Calculated properties

Formula; Symmetry; System; Method; Remark; Result
InAl2As3 (indium aluminum arsenide); Cc, #9; Al_i defect, optimal growth conditions for forming the defect; r²SCAN+rVV10 with HSE06 band edges; further charges may be stable; E_form (E_F at midgap) 3.56 eV
ordered Ga0.5Al0.5Bi; R3m, #160; -; r²SCAN+rVV10; metallic, and in good metals electrons carry most of the heat; "bulk/shear modulus ratio 1.80; v_l 3.44 km/s; transverse sound velocity 1.94 km/s; average elastic wave velocity v_m 2.16 km/s; Debye temperature 203 K; κ_L,min 0.41 W/(m·K)"
Rb2RuCl4F2; C2/m, #12; -; HSE; -; calculated electronic band gap 2.32 eV
C2H3K2O5P; P21/c, #14; -; r²SCAN+rVV10; -; "ω_max 3088 cm⁻¹; mean phonon frequency 761 cm⁻¹; Debye temperature from the first moment of the phonon density of states 1460 K; widest gap in the phonon density of states 806 cm⁻¹; E_ZPE 141.6 meV/atom; constant-volume specific heat (Cv, 298 K) 0.822 J/g·K"
gold (111) contact to Bi2Se3O10 (100), lattice match 2; -; -; r²SCAN+rVV10 with HSE06 band edges; this method failed a lab check: a barrier's change between two metals on one substrate; "Schottky barrier Φ_n 0.637 eV; Schottky barrier Φ_p 4.06 eV"
SnWZnOx glass (Sn:W:Zn = 71:16:13); -; -; r²SCAN+rVV10; a learned potential made the glass; mass density (ρ) 6.57 g/cm³
BaB2C2; P4/mbm, #127; -; r²SCAN; -; "reflectance at a wavelength of 450 nm 20 %; reflectance at a wavelength of 550 nm 23 %; reflectance at a wavelength of 633 nm 28 %; reflectance at a wavelength of 650 nm 30 %"
ZrTaTiOx glass (Zr:Ta:Ti = 45:37:18); -; -; r²SCAN+rVV10; a learned potential made the glass; "mass density (ρ) 6.181 g/cm³; Young's modulus 106.970 GPa; cation coordination number (mean) 5.984; avg. bond length 2.039 angstrom; formation energy E_f -3.334 eV per atom"
Ca-Pt-Sn compound CaPtSn; Pnma, #62; -; r²SCAN; -; "reflectance at a wavelength of 450 nm 42 %; reflectance at a wavelength of 550 nm 42 %; reflectance at a wavelength of 633 nm 56 %; reflectance at a wavelength of 650 nm 56 %"
MgHfN2 (magnesium hafnium nitride); I41/amd, #141; holes; r²SCAN + spin-orbit coupling; -; "absolute Seebeck coefficient S(T = 300 K) at doping level N = 1e+18 cm⁻³ 468 μV/K; absolute Seebeck coefficient S(T = 300 K) at doping level N = 1e+19 cm⁻³ 278 μV/K; absolute Seebeck coefficient S(T = 300 K) at doping level N = 1e+20 cm⁻³ 121 μV/K; absolute Seebeck coefficient S(T = 300 K) at doping level N = 1e+21 cm⁻³ 47 μV/K"
HfO2; Pca21; Sc on Hf's site next to Sr on Hf's site; HSE; "the host may rearrange around Sc_Hf–Sr_Hf(+1); another spin is within 0.1 eV"; spin magnetic moment in the +1 charge state 0 μB
LaFe2GeP; I4mm; -; r²SCAN; -; "G 56.3 GPa; Young's modulus 139 GPa; Poisson's ratio ν 0.24; calculated density 6.78 g/cm³; incompressibility K 82.4 GPa; universal elastic anisotropy index 1.7"